{"compound": "trigonal TlPt2Se3", "space_group": "P-3m1", "method": "r2SCAN+SOC", "remark": "The undoped crystal's own electrons and holes change the coefficient by 10 μV/K or more up to 10¹⁸ per cm³ at 600 K and up to 10¹⁹ at 900 K, and the second set's often at heavier doping and lower temperature too. Those values hang on the gap, and on giving electrons and holes the same relaxation time. r2SCAN usually makes a gap too narrow. HSE06 gives these bands a gap of 0.92 eV", "electrical conductivity per relaxation time σ/τ of the undoped material at 600 K [×10¹⁸ per Ω m s]": 0.022, "electrical conductivity per relaxation time σ/τ of the undoped material at 900 K [×10¹⁸ per Ω m s]": 0.36}